compound & space group & method & mean distance from Si to its 8 nearest neighbours [Å] \\
\hline
Co$_{3}$Ge$_{2}$Mn$_{3}$SiZr$_{3}$ & #44 & r²SCAN & 2.559 \\